DFT results

Q: What does MACE-MPA-0 (machine-learned potential) give for GdSe2Tl (space group No. 166)?
A: The unit cell volume (hexagonal axes, Z = 3) is 363.1 Å³.